Simulation summary

Formula	Space group	Case	Method	Remark	Result
wurtzite AlN	P6$_{3}$mc	carbon–magnesium complex ($\mathrm{C_{N}}$–$\mathrm{Mg_{Al}}$)	HSE06	C_N–Mg_Al(+5) can rearrange into a lower defect; C_N–Mg_Al(+5) may not be converged; C_N–Mg_Al(+4) can rearrange into a lower defect; C_N–Mg_Al(+4) may not be converged	(5+/4+) level relative to the valence band maximum 0.02 eV; (5+/4+) level's depth below the conduction band minimum 5.58 eV
a-Si–N–O (40 at.% Si, 40 at.% N and 20 at.% O)	-	hafnium-for-silicon substitution, site-to-site average	HSE06	this method failed its lab check in oxides; a learned potential made the glass; the carrier often lies away from the defect	(+/0) level relative to the valence band maximum 0.43 eV; (+/0) level's depth below the conduction band minimum 4.25 eV
BeCN$_{2}$	I-4m2	nitrogen interstitial	HSE06	-	(2-/3-) level relative to the valence band maximum 3.95 eV; (2-/3-) level's depth below the conduction band minimum 1.06 eV
Ca3Si8P14	P21/c	Ca vacancy, site 4e at 0.33 0.15 0.83	HSE06	further charges may be stable	(-/2-) level relative to the valence band maximum 0.40 eV; (-/2-) level's depth below the conduction band minimum 1.13 eV
β-Ga$_{2}$O$_{3}$	-	fluorine–titanium complex ($\mathrm{F_{O}}$–$\mathrm{Ti_{Ga}}$)	HSE06	-	(2+/+) level relative to the valence band maximum 2.87 eV; (2+/+) level's depth below the conduction band minimum 1.31 eV
wurtzite InP	-	indium interstitial	DD-RSH-CAM	-	(3+/2+) level relative to the valence band maximum 0.03 eV; (3+/2+) level's depth below the conduction band minimum 1.51 eV; (2+/+) level relative to the valence band maximum 0.39 eV; (2+/+) level's depth below the conduction band minimum 1.15 eV; (+/0) level relative to the valence band maximum 1.54 eV; (+/0) level's depth below the conduction band minimum 0.00 eV
bixbyite In$_{2}$O$_{3}$	Ia-3	magnesium–vacancy complex ($\mathrm{Mg_{In}}$–$\mathrm{V_{O}}$)	HSE06	-	(2+/+) level relative to the valence band maximum 0.17 eV; (2+/+) level's depth below the conduction band minimum 2.43 eV
HoAsO$_{4}$	I4$_{1}$/amd	arsenic interstitial	r²SCAN with HSE06 band edges	4f levels left out	(0/-) level relative to the valence band maximum 4.54 eV; (0/-) level's depth below the conduction band minimum 1.53 eV
HfAs8O18	C2/c	interstitial H	DD-RSH-CAM	-	(+/-) level relative to the valence band maximum 4.22 eV; (+/-) level's depth below the conduction band minimum 2.60 eV
trirutile MgTa$_{2}$O$_{6}$	-	tantalum interstitial	DD-RSH-CAM	further charges may be stable	(5+/3+) level relative to the valence band maximum 4.07 eV; (5+/3+) level's depth below the conduction band minimum 1.49 eV; (+/0) level relative to the valence band maximum 4.55 eV; (+/0) level's depth below the conduction band minimum 1.01 eV
Ag2VO2(AsO4)	P-1	interstitial O	HSE06	further charges may be stable	(+/0) level relative to the valence band maximum 0.52 eV; (+/0) level's depth below the conduction band minimum 2.39 eV; (0/2-) level relative to the valence band maximum 1.84 eV; (0/2-) level's depth below the conduction band minimum 1.06 eV
Sr$_{2}$TiO(PO$_{4}$)$_{2}$	Cc	chlorine-for-oxygen substitution, 4a site at (0.0, 0.21, 0.0)	r²SCAN with HSE06 band edges	further charges may be stable	(+/0) level relative to the valence band maximum 3.49 eV; (+/0) level's depth below the conduction band minimum 1.05 eV
baddeleyite-type TiO2	P21/c	interstitial H	r²SCAN with HSE06 band edges	further charges may be stable	(+/0) level relative to the valence band maximum 3.44 eV; (+/0) level's depth below the conduction band minimum 0.40 eV
ordered Cd$_{0.5}$Zn$_{0.5}$Te	P-4m2	hydrogen interstitial defect	r²SCAN+rVV10 with HSE06 band edges	-	(+/-) level relative to the valence band maximum 0.96 eV; (+/-) level's depth below the conduction band minimum 0.86 eV
CsTmZnTe3	Cmcm	Cs vacancy	HSE06	4f levels left out	(0/-) level relative to the valence band maximum 0.05 eV; (0/-) level's depth below the conduction band minimum 2.04 eV
CaAgBi	P6$_{3}$mc	tellurium-for-bismuth substitution	r²SCAN+rVV10 with HSE06 band edges	-	(+/0) level relative to the valence band maximum 0.12 eV; (+/0) level's depth below the conduction band minimum 0.00 eV
Cu3VSe4	P-43m	interstitial V	r²SCAN with HSE06 band edges	further charges may be stable	(2+/+) level relative to the valence band maximum 0.52 eV; (2+/+) level's depth below the conduction band minimum 1.21 eV; (+/0) level relative to the valence band maximum 0.99 eV; (+/0) level's depth below the conduction band minimum 0.74 eV; (0/-) level relative to the valence band maximum 1.32 eV; (0/-) level's depth below the conduction band minimum 0.42 eV
nowackiite (Cu$_{6}$Zn$_{3}$As$_{4}$S$_{12}$)	-	vacancy on the arsenic sublattice, 9b (0.16, 0.12, 1.0)	r²SCAN with HSE06 band edges	-	(2-/3-) level relative to the valence band maximum 1.58 eV; (2-/3-) level's depth below the conduction band minimum 0.06 eV
polar orthorhombic HfO$_{2}$	Pca2$_{1}$	strontium–titanium complex ($\mathrm{Sr_{Hf}}$–$\mathrm{Ti_{Hf}}$)	r2SCAN	the host may rearrange around Sr_Hf–Ti_Hf(0)	(0/2-) level relative to the valence band maximum 0.57 eV
In$_{2}$Se$_{2}$S	I4$_{1}$md	sulfur-on-indium antisite	HSE06	From another starting structure this defect rearranged the whole cell, so a lower form exists, its energies are upper limits, and its levels may be wrong	(+/0) level relative to the valence band maximum 0.66 eV; (+/0) level's depth below the conduction band minimum 1.69 eV; (0/-) level relative to the valence band maximum 1.01 eV; (0/-) level's depth below the conduction band minimum 1.34 eV
ordered Hg$_{0.75}$Cd$_{0.25}$S	Pmn2$_{1}$	vacancy on the sulfur sublattice, 2a site at (0, 0.83, 0.13)	r²SCAN+rVV10 with HSE06 band edges	further charges may be stable	(2+/0) level relative to the valence band maximum 0.60 eV; (2+/0) level's depth below the conduction band minimum 0.29 eV
SrB$_{2}$S$_{4}$	P2$_{1}$/c	silicon-for-boron substitution, 4e (0.47, 0.58, 0.57)	r²SCAN with HSE06 band edges	-	(+/-) level relative to the valence band maximum 2.49 eV; (+/-) level's depth below the conduction band minimum 1.33 eV
Zn2GaPN4	I-4	interstitial H	HSE06	-	(+/-) level relative to the valence band maximum 3.09 eV; (+/-) level's depth below the conduction band minimum 0.79 eV
CsTmZnSe3	Cmcm	Zn vacancy	HSE06	4f levels left out	(0/2-) level relative to the valence band maximum 0.92 eV; (0/2-) level's depth below the conduction band minimum 2.14 eV